Compound & System & Functional & p-type carrier mobility at 600 K computed with AMSET [cm²/(V s)] & AMSET hole mobility along the second-best axis at 600 K [cm²/(V s)] & POP share of the total hole scattering rate at 600 K (pure crystal) [%] & Inverse hole lifetime due to polar phonons in the impurity-free crystal at 600 K [per ps] & AMSET-calculated mobility at 600 K for a hole concentration of 10¹⁹ cm⁻³ [cm²/(V s)] & Hole conductivity σ_p from AMSET (10¹⁹ holes/cm³, 600 K) [S/cm] \\
\hline
rhombohedral WLaN3 & temperature: 600, bands: hse06, carriers: holes, doping: 19 & AMSET without the carriers' screening of phonons (r2SCAN's bands fitted to HSE06's, with spin-orbit coupling) & 6 & 6 & 74 & 159.8 & 6 & 10 \\